Simulation summary

Sc8CP3Se4 (space group R-3m) was studied in r2SCAN meta-GGA, where its Sc 3d contribution to N(E<sub>F</sub>) in states per eV per Sc atom equals 0.61, its C 2p contribution to N(E<sub>F</sub>) in states per eV per C atom equals 0.055, its P 3p contribution to N(E<sub>F</sub>) in states per eV per P atom equals 0.064 and its Se 4p contribution to N(E<sub>F</sub>) in states per eV per Se atom equals 0.071.

trigonal SnNb<sub>6</sub>S<sub>8</sub> (space group P-3, #147) was studied in r2SCAN meta-GGA, where its Sn 5s contribution to N(E<sub>F</sub>) in states per eV per Sn atom equals 0.009, its Sn 5p contribution to N(E<sub>F</sub>) in states per eV per Sn atom equals 0.15, its Nb 4d contribution to N(E<sub>F</sub>) in states per eV per Nb atom equals 0.26 and its S 3p contribution to N(E<sub>F</sub>) in states per eV per S atom equals 0.039.

rhombohedral Sc<sub>2</sub>CuZn<sub>16</sub> (space group R3m, #160) was studied in r2SCAN meta-GGA, where its Sc 3d contribution to N(E<sub>F</sub>) in states per eV per Sc atom equals 1.02, its Cu 3d contribution to N(E<sub>F</sub>) in states per eV per Cu atom equals 0.065 and its Zn 3d contribution to N(E<sub>F</sub>) in states per eV per Zn atom equals 0.006.

Within r2SCAN meta-GGA, rhombohedral Mg<sub>7</sub>Ag<sub>12</sub>Ga (space group R3m, #160) is found to have an Ag 4d contribution to N(E<sub>F</sub>) in states per eV per Ag atom of 0.030, a Ga 4s contribution to N(E<sub>F</sub>) in states per eV per Ga atom of 0.079 and a Ga 4p contribution to N(E<sub>F</sub>) in states per eV per Ga atom of 0.46.

Within r2SCAN meta-GGA, Y4Se3S (space group Pm-3m) is found to have an Y 4d contribution to N(E<sub>F</sub>) in states per eV per Y atom of 0.81, a Se 4p contribution to N(E<sub>F</sub>) in states per eV per Se atom of 0.077 and a S 3p contribution to N(E<sub>F</sub>) in states per eV per S atom of 0.082.

Ba2BiSb2 (space group Immm) was studied in r²SCAN+rVV10, where its Ba 5d contribution to N(E<sub>F</sub>) in states per eV per Ba atom equals 0.21, its Bi 6s contribution to N(E<sub>F</sub>) in states per eV per Bi atom equals 0.031, its Bi 6p contribution to N(E<sub>F</sub>) in states per eV per Bi atom equals 0.58, its Sb 5s contribution to N(E<sub>F</sub>) in states per eV per Sb atom equals 0.060 and its Sb 5p contribution to N(E<sub>F</sub>) in states per eV per Sb atom equals 0.45.

σ-Ta2Al (space group P42/mnm) was studied in r2SCAN meta-GGA, where its Ta 5d contribution to N(E<sub>F</sub>) in states per eV per Ta atom equals 0.62 and its Al 3p contribution to N(E<sub>F</sub>) in states per eV per Al atom equals 0.13.

Within r2SCAN meta-GGA, hexagonal Hf<sub>5</sub>Sn<sub>3</sub> (space group P6<sub>3</sub>/mcm, #193) is found to have a Hf 5d contribution to N(E<sub>F</sub>) in states per eV per Hf atom of 0.63, a Sn 5s contribution to N(E<sub>F</sub>) in states per eV per Sn atom of 0.007 and a Sn 5p contribution to N(E<sub>F</sub>) in states per eV per Sn atom of 0.077.

Sc2Ir3Ge (space group R-3m) was studied in r2SCAN meta-GGA, where its Sc 3d contribution to N(E<sub>F</sub>) in states per eV per Sc atom equals 0.54, its Ir 5d contribution to N(E<sub>F</sub>) in states per eV per Ir atom equals 0.53, its Ge 4s contribution to N(E<sub>F</sub>) in states per eV per Ge atom equals 0.030 and its Ge 4p contribution to N(E<sub>F</sub>) in states per eV per Ge atom equals 0.30.

Within r2SCAN meta-GGA, AuZr4N3 (space group P63/mmc) is found to have an Au 5d contribution to N(E<sub>F</sub>) in states per eV per Au atom of 0.11, a Zr 4d contribution to N(E<sub>F</sub>) in states per eV per Zr atom of 0.56 and a N 2p contribution to N(E<sub>F</sub>) in states per eV per N atom of 0.10.

V8Ga2Al (space group C2/m) was studied in r2SCAN meta-GGA, where its V 3d contribution to N(E<sub>F</sub>) in states per eV per V atom equals 0.66, its Ga 4s contribution to N(E<sub>F</sub>) in states per eV per Ga atom equals 0.007, its Ga 4p contribution to N(E<sub>F</sub>) in states per eV per Ga atom equals 0.078 and its Al 3p contribution to N(E<sub>F</sub>) in states per eV per Al atom equals 0.083.

cubic Sc<sub>12</sub>Fe<sub>6</sub>Sn (space group Im-3, #204) was studied in r2SCAN meta-GGA, where its Sc 3d contribution to N(E<sub>F</sub>) in states per eV per Sc atom equals 0.77, its Fe 3d contribution to N(E<sub>F</sub>) in states per eV per Fe atom equals 0.65, its Sn 5s contribution to N(E<sub>F</sub>) in states per eV per Sn atom equals 0.008 and its Sn 5p contribution to N(E<sub>F</sub>) in states per eV per Sn atom equals 0.18.

Within r2SCAN meta-GGA, Ca5LaPt6 (space group Cmmm) is found to have a Ca 3d contribution to N(E<sub>F</sub>) in states per eV per Ca atom of 0.14, a La 5d contribution to N(E<sub>F</sub>) in states per eV per La atom of 0.36, a La 4f contribution to N(E<sub>F</sub>) in states per eV per La atom of 0.024 and a Pt 5d contribution to N(E<sub>F</sub>) in states per eV per Pt atom of 0.075.

TaIrGa (space group P-62m) was studied in r2SCAN meta-GGA, where its Ta 5d contribution to N(E<sub>F</sub>) in states per eV per Ta atom equals 0.48, its Ir 5d contribution to N(E<sub>F</sub>) in states per eV per Ir atom equals 0.31, its Ga 4s contribution to N(E<sub>F</sub>) in states per eV per Ga atom equals 0.007 and its Ga 4p contribution to N(E<sub>F</sub>) in states per eV per Ga atom equals 0.18.

hexagonal CrMnIr<sub>6</sub> (space group P-6m2, #187) was studied in r2SCAN meta-GGA, where its Cr 3d contribution to N(E<sub>F</sub>) in states per eV per Cr atom equals 0.80, its Mn 3d contribution to N(E<sub>F</sub>) in states per eV per Mn atom equals 0.52 and its Ir 5d contribution to N(E<sub>F</sub>) in states per eV per Ir atom equals 0.67.

Ti2RhAl (space group F-43m) was studied in r2SCAN meta-GGA, where its Ti 3d contribution to N(E<sub>F</sub>) in states per eV per Ti atom equals 1.11, its Rh 4d contribution to N(E<sub>F</sub>) in states per eV per Rh atom equals 0.45 and its Al 3p contribution to N(E<sub>F</sub>) in states per eV per Al atom equals 0.13.

monoclinic La<sub>6</sub>RhIr<sub>2</sub> (space group C2/c, #15) was studied in r2SCAN meta-GGA, where its La 5d contribution to N(E<sub>F</sub>) in states per eV per La atom equals 0.79, its La 4f contribution to N(E<sub>F</sub>) in states per eV per La atom equals 0.075, its Rh 4d contribution to N(E<sub>F</sub>) in states per eV per Rh atom equals 0.12 and its Ir 5d contribution to N(E<sub>F</sub>) in states per eV per Ir atom equals 0.11.

Within r2SCAN meta-GGA, orthorhombic Cu<sub>2</sub>Au<sub>3</sub>Ga (space group Cmmm, #65) is found to have a Cu 3d contribution to N(E<sub>F</sub>) in states per eV per Cu atom of 0.11, an Au 5d contribution to N(E<sub>F</sub>) in states per eV per Au atom of 0.093, a Ga 4s contribution to N(E<sub>F</sub>) in states per eV per Ga atom of 0.15 and a Ga 4p contribution to N(E<sub>F</sub>) in states per eV per Ga atom of 0.36.

tetragonal SrRhGa (space group P4/nmm, #129) was studied in r2SCAN meta-GGA, where its Sr 4d contribution to N(E<sub>F</sub>) in states per eV per Sr atom equals 0.24, its Rh 4d contribution to N(E<sub>F</sub>) in states per eV per Rh atom equals 0.14, its Ga 4s contribution to N(E<sub>F</sub>) in states per eV per Ga atom equals 0.013 and its Ga 4p contribution to N(E<sub>F</sub>) in states per eV per Ga atom equals 0.16.

Within r2SCAN meta-GGA, tetragonal NiRh<sub>5</sub>Pt<sub>4</sub> (space group P4/mmm, #123) is found to have a Ni 3d contribution to N(E<sub>F</sub>) in states per eV per Ni atom of 0.91, a Rh 4d contribution to N(E<sub>F</sub>) in states per eV per Rh atom of 1.49 and a Pt 5d contribution to N(E<sub>F</sub>) in states per eV per Pt atom of 1.13.

CaAu2Zn2In (space group P-3m1) was studied in r2SCAN meta-GGA, where its Ca 3d contribution to N(E<sub>F</sub>) in states per eV per Ca atom equals 0.38, its Au 5d contribution to N(E<sub>F</sub>) in states per eV per Au atom equals 0.061, its Zn 3d contribution to N(E<sub>F</sub>) in states per eV per Zn atom equals 0.007, its In 5s contribution to N(E<sub>F</sub>) in states per eV per In atom equals 0.049 and its In 5p contribution to N(E<sub>F</sub>) in states per eV per In atom equals 0.50.

Within r2SCAN meta-GGA, monoclinic CaAu<sub>8</sub>In<sub>2</sub> (space group C2/m, #12) is found to have a Ca 3d contribution to N(E<sub>F</sub>) in states per eV per Ca atom of 0.21, an Au 5d contribution to N(E<sub>F</sub>) in states per eV per Au atom of 0.064, an In 5s contribution to N(E<sub>F</sub>) in states per eV per In atom of 0.11 and an In 5p contribution to N(E<sub>F</sub>) in states per eV per In atom of 0.30.

monoclinic TiPtCu<sub>2</sub> (space group P2<sub>1</sub>/m, #11) was studied in r2SCAN meta-GGA, where its Ti 3d contribution to N(E<sub>F</sub>) in states per eV per Ti atom equals 1.33, its Pt 5d contribution to N(E<sub>F</sub>) in states per eV per Pt atom equals 0.24 and its Cu 3d contribution to N(E<sub>F</sub>) in states per eV per Cu atom equals 0.16.

Tb2Ni2Sn (space group P4/mbm) was studied in r2SCAN meta-GGA, where its Tb 5d contribution to N(E<sub>F</sub>) in states per eV per Tb atom equals 0.56, its Ni 3d contribution to N(E<sub>F</sub>) in states per eV per Ni atom equals 0.38, its Sn 5s contribution to N(E<sub>F</sub>) in states per eV per Sn atom equals 0.028 and its Sn 5p contribution to N(E<sub>F</sub>) in states per eV per Sn atom equals 0.38.

Within r²SCAN+rVV10, monoclinic Na<sub>3</sub>PaNp<sub>2</sub>Te<sub>6</sub> (space group C2/m, #12) is found to have a Pa 6d contribution to N(E<sub>F</sub>) in states per eV per Pa atom of 0.44, a Pa 5f contribution to N(E<sub>F</sub>) in states per eV per Pa atom of 2.64, a Np 6d contribution to N(E<sub>F</sub>) in states per eV per Np atom of 0.58, a Np 5f contribution to N(E<sub>F</sub>) in states per eV per Np atom of 0.31, a Te 5s contribution to N(E<sub>F</sub>) in states per eV per Te atom of 0.004 and a Te 5p contribution to N(E<sub>F</sub>) in states per eV per Te atom of 0.048.

monoclinic Y<sub>4</sub>CO<sub>3</sub> (space group P2/c, #13) was studied in r2SCAN meta-GGA, where its Y 4d contribution to N(E<sub>F</sub>) in states per eV per Y atom equals 0.43, its C 2p contribution to N(E<sub>F</sub>) in states per eV per C atom equals 0.079 and its O 2p contribution to N(E<sub>F</sub>) in states per eV per O atom equals 0.051.

CaNi4Si2 (space group P42/mnm) was studied in r2SCAN meta-GGA, where its Ca 3d contribution to N(E<sub>F</sub>) in states per eV per Ca atom equals 0.24, its Ni 3d contribution to N(E<sub>F</sub>) in states per eV per Ni atom equals 0.54 and its Si 3p contribution to N(E<sub>F</sub>) in states per eV per Si atom equals 0.40.

monoclinic Y<sub>4</sub>Bi<sub>2</sub>TeSe (space group P2/m, #10) was studied in r²SCAN+rVV10, where its Y 4d contribution to N(E<sub>F</sub>) in states per eV per Y atom equals 0.64, its Bi 6s contribution to N(E<sub>F</sub>) in states per eV per Bi atom equals 0.004, its Bi 6p contribution to N(E<sub>F</sub>) in states per eV per Bi atom equals 0.11, its Te 5s contribution to N(E<sub>F</sub>) in states per eV per Te atom equals 0.008, its Te 5p contribution to N(E<sub>F</sub>) in states per eV per Te atom equals 0.065 and its Se 4p contribution to N(E<sub>F</sub>) in states per eV per Se atom equals 0.056.

triclinic In<sub>2</sub>Ti<sub>3</sub>Se<sub>6</sub> (space group P-1, #2) was studied in r2SCAN meta-GGA, where its In 5s contribution to N(E<sub>F</sub>) in states per eV per In atom equals 0.050, its In 5p contribution to N(E<sub>F</sub>) in states per eV per In atom equals 0.024, its Ti 3d contribution to N(E<sub>F</sub>) in states per eV per Ti atom equals 0.56 and its Se 4p contribution to N(E<sub>F</sub>) in states per eV per Se atom equals 0.067.

monoclinic Ba<sub>3</sub>CaRh<sub>2</sub>O<sub>9</sub> (space group C2/c, #15) was studied in r2SCAN meta-GGA, where its Ba 5d contribution to N(E<sub>F</sub>) in states per eV per Ba atom equals 0.059, its Ca 3d contribution to N(E<sub>F</sub>) in states per eV per Ca atom equals 0.049, its Rh 4d contribution to N(E<sub>F</sub>) in states per eV per Rh atom equals 1.12 and its O 2p contribution to N(E<sub>F</sub>) in states per eV per O atom equals 0.25.

Within r²SCAN+rVV10, Ag2Te3 (space group R-3m) is found to have an Ag 4d contribution to N(E<sub>F</sub>) in states per eV per Ag atom of 0.12, a Te 5s contribution to N(E<sub>F</sub>) in states per eV per Te atom of 0.017 and a Te 5p contribution to N(E<sub>F</sub>) in states per eV per Te atom of 0.71.

tetragonal Zr<sub>2</sub>Cu<sub>2</sub>Zn (space group P4/mbm, #127) was studied in r2SCAN meta-GGA, where its Zr 4d contribution to N(E<sub>F</sub>) in states per eV per Zr atom equals 1.45, its Cu 3d contribution to N(E<sub>F</sub>) in states per eV per Cu atom equals 0.15 and its Zn 3d contribution to N(E<sub>F</sub>) in states per eV per Zn atom equals 0.014.